EAM (force field) predicts that trigonal Cu2Pt (P-3m1) has a volume of the conventional unit cell (6 atoms) of 75.12 Å³.

TM gives hexagonal BaSi2 (P6/mmm) a volume of the conventional unit cell (3 atoms) of 72.53 Å³.

DFT-r2SCAN predicts that tetragonal As2BaPt2 (I4/mmm) has a volume of the conventional unit cell (10 atoms) of 218.7 Å³ and a volume per atom of 21.87 Å³.

r2SCAN+rVV10 gives monoclinic Ag2GeIn2S6 (Cc) a volume of the conventional unit cell (Z = 4) of 1011 Å³.

DFT-PBEsol gives 2H-AlN a volume of the conventional unit cell (4 atoms) of 41.92 Å³.

MACE-MPA-0+D3(BJ) (machine-learned potential) predicts that tetragonal BSb (P42/mnm) has a volume of the conventional unit cell of 152.9 Å³ and a number of atoms in the cell of 8.

DFT-PBEsol predicts that cubic Co (Fm-3m) has a volume of the conventional unit cell (4 atoms) of 41.51 Å³.

DFT-r2SCAN predicts that CaMg(PO4)F (C2/c) has a volume of the conventional unit cell (Z = 4) of 363.8 Å³.

r2SCAN+rVV10 gives tetragonal BaBr4Zn (I41/a) a volume of the conventional unit cell of 769.9 Å³ and a number of atoms in the cell of 24.

DFT-HSE06 gives rhombohedral Cd3HgTe4 (R3m) a volume of the conventional unit cell (hexagonal axes) of 849.3 Å³ and a number of formula units Z of 3.

r2SCAN+D3(BJ) gives monoclinic CO8Si3 (C2) a volume of the conventional unit cell of 334.3 Å³ and a number of formula units Z of 2.

MACE-MPA-0 (machine-learned potential) gives Sn3PO4F3 (R3) a volume of the conventional unit cell (hexagonal axes) of 616.2 Å³, a number of formula units Z of 3 and a volume per atom of 18.67 Å³.

MACE-MPA-0 (machine-learned potential) predicts that orthorhombic CHf3N3Ti (Amm2) has a volume of the conventional unit cell of 181.5 Å³ and a number of atoms in the cell of 16.

DFT-r2SCAN predicts that cubic GeHfNi (F-43m) has a volume of the conventional unit cell of 197.2 Å³ and a number of atoms in the cell of 12.

DFT-r2SCAN predicts that orthorhombic CaNa2Pd2 (Immm) has a volume of the conventional unit cell (10 atoms) of 229.8 Å³.

DFT-PBEsol gives trigonal AlGaIn2N4 (P3m1) a volume of the conventional unit cell of 210.4 Å³ and a number of formula units Z of 2.

DFT-r2SCAN predicts that orthorhombic AlCu2InSe4 (Ama2) has a volume of the conventional unit cell of 738.2 Å³, a number of atoms in the cell of 32 and a volume per atom of 23.07 Å³.

DFT-PBEsol gives HfZrTi2O8 (P422) a volume of the conventional unit cell of 124.2 Å³ and a number of atoms in the cell of 12.

DFT-HSE06 predicts that defect chalcopyrite CdGa2S4 (I-4) has a volume of the conventional unit cell (Z = 2) of 323.4 Å³.

r2SCAN+rVV10 gives monoclinic Ge2S2SeSn2Te (Pm) a volume of the conventional unit cell of 206.3 Å³, a number of formula units Z of 1 and a volume per atom of 25.79 Å³.

DFT-r2SCAN gives rhombohedral Cd5Hg2Se7 (R3m) a volume of the conventional unit cell (hexagonal axes) of 1223 Å³ and a number of formula units Z of 3.

r2SCAN+rVV10 gives monoclinic K2S2SeTh (C2/m) a volume of the conventional unit cell of 716.6 Å³ and a number of formula units Z of 4.

MACE-MPA-0 (machine-learned potential) gives MgZnO2 (Cmmm) a volume of the conventional unit cell of 205.0 Å³ and a number of atoms in the cell of 16.

DFT-PBEsol gives SnGe2Se2Te (Cmc21) a volume of the conventional unit cell of 633.5 Å³ and a number of atoms in the cell of 24.